| formula | space group | system | measured | method | remark | result |
|---|---|---|---|---|---|---|
| amorphous Te-Si (20 at.% Si, balance Te) | - | - | - | a learned potential | - | density (d) 4.861 g cm⁻³; atomic number density 27.181 atoms/nm³; average coordination number 2.525 |
| K6Na3GaSb4 | P63/mmc | interstitial Sb | - | r2SCAN+rVV10 with HSE06 band edges | - | unpaired-spin count for q = +1 0.00; unpaired-spin count for q = 0 1; unpaired-spin count for q = -1 0.00; unpaired-spin count for q = -2 1 |
| P63/mmc PdTe(10-10) on Ia-3 Sc2O3(110) | - | - | - | r2SCAN+rVV10 | - | shortest interfacial contact distance 2.03 Å; interface dipole barrier 0.87 eV |
| HfTaRe2 | Fm-3m | - | - | r²SCAN | - | crystal density 18.18 g cm⁻³; formation energy with respect to competing phases 7 meV/atom; cohesive energy per atom 7.79 eV/atom; DOS(EF) 0.54 per eV per atom |
| ZrVI6 | P-31m | at 2 GPa | - | mBJ | not the ground state | net magnetization 0.19 μB per atom |
| Y3Mg3Ir2Ag (10-10) | P-62m | terminated by half a layer of YMgAg over Mg | - | r²SCAN | - | E_surf 1.14 J/m2 |
| Li6CuB4O10 | P1 | - | - | r²SCAN | - | net magnetization 0.05 μB per atom |
| MnCr2Se3S | Cm | at 600 K | - | r²SCAN | - | κ_lat (a axis) 1.4 W/(m·K); κph ∥ b 3.0 W/(m·K); lattice thermal conductivity along the c axis 1.9 W/(m·K) |
| La2Ag3Al5 | Ibam | - | - | r²SCAN | - | E_form -0.43 eV/atom |
| WMo | Fd-3m | - | - | r²SCAN | metallic, and in good metals electrons carry most of the heat | electronic heat conductivity λe at 300 K by the Wiedemann–Franz–Lorenz law 120 W/(m·K); ratio of bulk to shear moduli (K/G) 2.09; P-wave velocity VP 5.75 km/s; transverse elastic wave velocity vt 3.11 km/s; average sound velocity 3.47 km/s; Debye temperature 411 K; minimum lattice thermal conductivity κ_min 1.1 W/(m·K) |
| CsCl-type MgAg | - | - | bulk modulus 64.8 GPa (beta', single crystal, 350 K, from single-crystal elastic constants) | OFR2 | - | bulk elastic modulus 75 GPa |
| CaNi5 | P6/mmm | - | - | r²SCAN | - | CIE L* 82; CIELAB a* -1; b* value 6; colour coordinate C* (CIELAB) 6 |
| Rb2ZnPu3O12 | R-3m | - | - | r²SCAN | - | mn* parallel to the (001) plane 19 m₀ |
| La3AlTiS7 | P63 | - | - | r²SCAN | - | hole effective mass in the ab plane 36 m₀; m*h,∥c 0.67 m₀ |
| K2Zn2MnTe4 | C2/m | - | - | r2SCAN+rVV10 | - | size of the spin moment per manganese atom with spin-orbit interaction included 4.51 μ_B |
| HfTe2/ML HfSe2 | - | - | - | r2SCAN+rVV10 with HSE06 band edges | this method failed a lab check: a barrier's change between two contacts, against spectra | electron injection barrier 0.251 eV; hole injection barrier 0.885 eV |
| C10H8Br4Cu2S8 | P21/c | - | - | r2SCAN+rVV10 | - | average volume per atom 15.6 Å3/atom |
| Ag2Ga2TeSe3 | C2 | p-type carriers | - | HSE06 with spin–orbit coupling | - | peak τ-scaled power factor σS²/τ at 300 K 6.9 ×10¹⁰ W/(m K² s); peak τ-scaled power factor σS²/τ at 600 K 21 ×10¹⁰ W/(m K² s); peak τ-scaled power factor σS²/τ at 900 K 33 ×10¹⁰ W/(m K² s) |
| Rb3VSeTe3 | R3m | on the lattice of Rb3NbSeTe3 | - | PBEsol | - | computed bandgap energy 0.71 eV |
| HfIr6Si4 | P-6m2 | neutral missing Si atom (6-fold site), 33-atom cell | - | PBEsol | - | near-Fermi-level density of states (DOS, window half-width ≈ 0.4 eV) 0.388 states/eV per atom |
| Y2RhBi | P21/m | - | - | r2SCAN+rVV10 | - | bulk elastic modulus 78 GPa |
| CaBi2O6 | P-31m | - | - | r²SCAN | - | r2SCAN high-frequency relative permittivity 4.30 |
| La6Al3ZnCd2 | Cmmm | - | - | PET-MAD-S 1.6 (machine-learned potential) | - | highest Γ-point phonon frequency of the simulation cell 204.1 1/cm; formation energy referenced to the P4/mmm phases of La2AlCd and La2AlZn 6.496 meV/atom |
| δ-Al3Ni2 | - | +1.5% shear strain between [0001] and [11-20] | - | r²SCAN | without LO-TO splitting | highest Γ-point phonon frequency 389 1/cm |
| K3Ag4F12 | Im-3 | - | - | r²SCAN | - | plasma energy ħω_p 3.54 eV; Fermi-surface rms average of vF 5.28 ×10⁵ m/s; figure of merit ρ0λ 21.2 ×10⁻¹⁶ Ω m² |
| ZrCu4Ag | F-43m | - | - | PBEsol | - | E_form -0.18 eV/atom |
| vacancy-ordered double perovskite cesium titanium iodide | - | - | - | r2SCAN+rVV10 | - | bulk elastic modulus 14 GPa |
| FeAgCu2 | I-4m2 | - | - | HSE06 | doubtful: it includes the strain energy of another functional's geometry | E_form 0.20 eV/atom |
| RbKH2S2O6 | P-1 | 2 + 2 superlattice | - | LDA | doubtful: it includes the strain energy of another functional's geometry | E_form -1.78 eV/atom |
| D019 Fe3Sn | P63/mmc | - | - | PBEsol+DMFT | - | largest screened d-shell local moment in the paramagnetic phase 1.883 μ_B; maximum short-time (τ = 0) d-shell moment 2.380 μ_B; mass enhancement m*/m 5.077 |
| Ag2AuSnS4 | I-42m | - | - | r²SCAN | - | E_form -0.17 eV/atom |
| Ag3CuIn4Te8 | P-4 | - | - | r2SCAN with spin–orbit coupling | The undoped crystal's own electrons and holes change the coefficient by 10 μV/K or more up to 10¹⁸ per cm³ at 600 K and up to 10¹⁹ at 900 K, and the second set's often at heavier doping and lower temperature too. Those values, of which some even have their sign reversed, hang on the gap, and on giving electrons and holes the same relaxation time. r2SCAN usually makes a gap too narrow. HSE06 gives these bands a gap of 0.77 eV | Seebeck coefficient S of the undoped material at 300 K -454 μV K⁻¹; Seebeck coefficient S of the undoped material at 600 K -221 μV K⁻¹; Seebeck coefficient S of the undoped material at 900 K -152 μV K⁻¹ |